Simulation summary

We ran r²SCAN+SOC on p-type carriers in Hg4ZnTe5 (#160) (remark: The undoped crystal's own electrons and holes change the coefficient by 10 μV/K or more up to 10¹⁹ per cm³ at 300 K, up to 10¹⁹ at 600 K and up to 10²⁰ at 900 K, and the second set's often at heavier doping and lower temperature too. Those values, of which some even have their sign reversed, hang on the overlap, and on giving electrons and holes the same relaxation time. r2SCAN can close a real gap) and found that its S (600 K, doping 1e+18 cm⁻³) is -53 μV/K, its S (600 K, doping 1e+19 cm⁻³) is 41 μV/K, its S (600 K, doping 1e+20 cm⁻³) is 128 μV/K and its S (600 K, doping 1e+21 cm⁻³) is 51 μV/K.

When Sc2ZrCu3 (#123) is calculated with r2SCAN, the largest on-site spin moment (sphere-integrated) is 0.40 μB.

We ran r²SCAN+rVV10 on KPdPu2Se4 (Cmcm) and found that its Drude plasma frequency is 1.34 eV, its RMS Fermi velocity is 1.93 ×10⁵ m/s, its ρ0 × λ is 61.2 ×10⁻¹⁶ Ω m², its plasma frequency along the direction where it is lowest is 0.37 eV, its max. plasma freq. is 2.17 eV and its resistivity × MFP along the best axis is 23.9 ×10⁻¹⁶ Ω m².

We ran r²SCAN+rVV10 with HSE06 band edges on the orthorhombic CaBr2 (100)/rhombohedral Cs2O (0001) interface and found that its VBM of CaBr2 relative to Cs2O is -4.96 eV and its CBM of CaBr2 relative to Cs2O is -1.34 eV.